Q: What does PET-OMAD-S (machine-learned potential) give for rhombohedral Rh3Ca2P (space group R-3m)?
A: The conventional cell volume (hexagonal axes) is 293.4 Å³ and the number of atoms in the cell is 18.